Simulation summary

Compound & Symmetry & Theory & Result \\
\hline
C$_{18}$H$_{34}$MnN$_{4}$O$_{14}$ & P-1 & r2SCAN+rVV10 & NN H–O separation 0.98 Å; NN N–H separation 1.02 Å; NN H–C separation 1.08 Å; NN C–O separation 1.26 Å; NN N–C separation 1.33 Å; distance between nearest carbon atoms 1.36 Å \\
Sr3Bi5 & Fdd2 & r2SCAN+rVV10 & distance between nearest bismuth atoms 3.18 Å; NN Sr–Bi separation 3.45 Å \\